{"compound": "thoreaulite (Ta2SnO6)", "method": "the RPA on formation and cohesion (on r2SCAN's orbitals)", "remark": "from white Sn", "RPA formation energy [eV per atom]": -2.69}